DFT results

Formula & Method & Remark & Result \\
\hline
LaB₆(111) [Pm-3m]/W(111) [Im-3m] interface & r2SCAN+rVV10 & - & work of separation 3.00 J/m²; shortest distance across 2.05 Å; contact potential -0.42 eV \\
Cu₃TaS₄(110) [P-43m]/BaTiO₃(110) [P4mm] interface, lattice match 2 & r2SCAN+rVV10 & - & work of separation 0.964 J/m²; shortest distance across 1.91 Å; interface dipole 2.46 eV \\
IrGe₄(0001) [P3₁21]/BaSiO₃(001) [P2₁2₁2₁] interface & r2SCAN+rVV10 & this method failed a lab check: work of separation & work of separation 0.836 J/m² \\
CuPd(110) on Na2O(111) (antifluorite structure) & r2SCAN+rVV10 & this method failed a lab check: a work of adhesion's change between two substrates & work of separation 0.68 J/m²; work of adhesion (at most twice the metal's surface energy) 0.68 J/m²; contact angle 131 degrees \\
Bi₄Se₃(0001) [R-3m]/Li₃NbO₄(110) [I-43m] interface & r2SCAN+rVV10 & this method failed a lab check: work of separation & work of separation 0.315 J/m² \\
BaTiSi₃O₉(0001) [P-6c2]/Bi₂O₂Te(112) [I4/mmm] interface & r2SCAN+rVV10 & - & work of separation 1.06 J/m²; shortest distance across 2.09 Å; interface dipole 1.45 eV \\
InP(110) [F-43m]/Ba₄Ta₂O₉(0001) [P6₃/m] interface, lattice match 2 & r2SCAN+rVV10 & - & work of separation 0.686 J/m²; shortest distance across 2.18 Å; interface dipole 3.46 eV \\
Fm-3m Al(111) on P-3m1 PtTe2(0001) & r2SCAN+rVV10 & - & work of separation 0.790 J/m²; shortest distance across 2.77 Å; contact potential -0.415 eV \\
SrTl(110) [Pm-3m]/BaZrN₂(001) [P4/nmm] interface & r2SCAN+rVV10 & this method failed a lab check: work of separation & work of separation 0.647 J/m² \\
SrMnO₃(110) [Pm-3m]/Si(110) [Fd-3m] interface, lattice match 2 & r2SCAN+rVV10 & - & work of separation 3.35 J/m²; shortest distance across 1.64 Å; interface dipole 0.203 eV \\
MgAu(100) [Pm-3m]/Sc₂Si₂O₇(110) [C2/m] interface & r2SCAN+rVV10 & this method failed a lab check: work of separation & work of separation 1.10 J/m² \\
Cu₂HgSiSe₄(010) [Pmn2₁]/CuGaSe₂(101) [I-42d] interface & r2SCAN+rVV10 & - & work of separation 0.264 J/m²; shortest distance across 2.40 Å; interface dipole -0.373 eV \\